Calculated properties

crystal, symmetry, system, theory, remark, result
BiInAg(100) slab, No. 71, 8.3 Å film, HSE06 hybrid DFT, doubtful, density of states within about 0.2 eV of the Fermi energy 0.349 states/eV per atom
NbS (niobium monosulfide), No. 187, -, OFR2, -, density of states within about 0.2 eV of the Fermi energy 0.625 states/eV per atom; ⟨vF⟩ 5.560 10⁵ m/s
NiCo3Si4, No. 146, -, r2SCAN meta-GGA, -, density of states within about 0.2 eV of the Fermi energy 0.381 states/eV per atom
Zr5C4O, No. 71, -, OFR2, -, density of states within about 0.2 eV of the Fermi energy 0.211 states/eV per atom
SnTe3, Cmcm, -, BEEF-vdW, -, density of states within about 0.2 eV of the Fermi energy 0.618 states/eV per atom; energy relative to the P4/nmm phase 20.58 meV/atom
Co2Mg, No. 227, spins up-up-down-down, r2SCAN meta-GGA, -, density of states within about 0.2 eV of the Fermi energy 1.270 states/eV per atom; largest atomic spin magnetic moment 1.176 Bohr magnetons
Sn2Rh3Ba, No. 191, -, WC, -, density of states within about 0.2 eV of the Fermi energy 0.370 states/eV per atom
SnAg3, No. 194, -0.8% biaxial strain in the (10-10) plane, DFT (PBEsol), doubtful, density of states within about 0.2 eV of the Fermi energy 0.267 states/eV per atom
CrGeS2, No. 166, on the lattice of CrSnS2, r2SCAN meta-GGA, -, density of states within about 0.2 eV of the Fermi energy 0.483 states/eV per atom; ⟨vF⟩ 3.540 10⁵ m/s; DOS spin polarization near EF 67.94 %; largest atomic spin magnetic moment 2.857 Bohr magnetons
NiNbTe, P3m1, on the lattice of NiSbTe, BEEF-vdW, -, density of states within about 0.2 eV of the Fermi energy 0.736 states/eV per atom; ⟨vF⟩ 1.521 10⁵ m/s; DOS spin polarization near EF 80.05 %; largest atomic spin magnetic moment 0.647 Bohr magnetons
Co2YP2, No. 139, "-2.4% biaxial strain in the (100) plane, other dimensions held", AM05, -, density of states within about 0.2 eV of the Fermi energy 0.545 states/eV per atom; DOS spin polarization near EF -13.48 %; largest atomic spin magnetic moment 0.547 Bohr magnetons
GaCdTiMg, No. 47, -, HSE06 hybrid DFT, -, density of states within about 0.2 eV of the Fermi energy 0.310 states/eV per atom; ⟨vF⟩ 6.285 10⁵ m/s
MgLaPt2Al2, P-3m1, -, mBEEF, -, density of states within about 0.2 eV of the Fermi energy 0.530 states/eV per atom
PbMgSi2Sb4, No. 82, -, TASK, -, density of states within about 0.2 eV of the Fermi energy 0.061 states/eV per atom
PtNiNb, No. 15, -, HSEsol, -, density of states within about 0.2 eV of the Fermi energy 0.503 states/eV per atom
NiMoTiHf, No. 99, -, DFT-LDA, -, density of states within about 0.2 eV of the Fermi energy 0.846 states/eV per atom